DFT results

Q: What does r²SCAN give for La1 Mg4 Pt1 (space group Pmma, no. 51)?
A: The electric field gradient Vzz at La is 6.14 ×10²¹ V/m², the size of the La NMR quadrupolar coupling CQ is 30.6 MHz and the frequency of the uppermost La NQR line is 6.55 MHz.

Task: estimate the r²SCAN+rVV10 result for a vertical ZnPS₃/MoSe₂ heterostructure of monolayers.
Answer: adhesion energy 15.5 meV/Å², vertical distance between the layers 3.54 Å and interfacial dipole step ΔV -0.0455 eV

Measurements on Mn2 O4 Zn1 (hetaerolite, I41/amd) find a formation enthalpy of -1.9796 eV/atom (298.15 K).
Q: What does r²SCAN+U give for Mn2 O4 Zn1 (space group Cm, no. 8)?
A: The formation enthalpy is -1.92 eV atom⁻¹.

Q: What does r²SCAN+SOC give for conduction electrons in Cu2 In2 S1 Te3 (space group C2, no. 5) (remark: The undoped crystal's own electrons and holes change the coefficient by 10 μV/K or more up to 10¹⁸ per cm³ at 600 K and up to 10¹⁹ at 900 K, and the second set's often at heavier doping and lower temperature too. Those values hang on the gap, and on giving electrons and holes the same relaxation time. r2SCAN usually makes a gap too narrow. HSE06 gives these bands a gap of 0.85 eV)?
A: The largest ratio of power factor to scattering time at room temperature with a thermopower of at least 100 μV/K in magnitude is 0.93 ×10¹⁰ W/(m K² s) and the largest ratio of power factor to scattering time at 600 K with a thermopower of at least 100 μV/K in magnitude is 11 ×10¹⁰ W/(m K² s).

Q: What does r²SCAN+U shifted to the HSE06 gap give for K2 Ni1 O6 Pd2 (space group C2/m, no. 12)?
A: The photon energy at which the direct absorption coefficient reaches 1 μm⁻¹ is 2.85 eV, the calculated offset of the absorption onset above the band gap is 0.03 eV, the photon energy at which the direct absorption coefficient reaches 10 μm⁻¹ is 3.37 eV, the direct optical absorption coefficient α at λ = 589 nm is 0.00 per μm and the ideal PCE at 0.5 μm absorber thickness (direct transitions only) is 6.0 %.

Q: What does r²SCAN give for Sc3Co2Ag (space group P4/mmm)?
A: The Sc–Co nearest-neighbor distance is 2.69 Å and the Sc–Ag nearest-neighbor distance is 2.99 Å.

In experiments on Al2Se3 (defect wurtzite, P63mc), the band gap is 3.1 eV (300 K).
Q: What does HSE give for Al2Se3 (space group Imm2)?
A: The calculated smallest direct gap is 2.493 eV.

Q: What does r²SCAN+rVV10 and r²SCAN give for Bi2 Ca1 Mg1 Sr1 (space group Cmc2₁, no. 36)?
A: The largest thickness-shear coupling k² is 3.6 %, the highest transverse thin-film piezoelectric coefficient e31,f is 0.59 C/m2 and the highest figure of merit for piezoelectric energy harvesting is 1.9 GPa.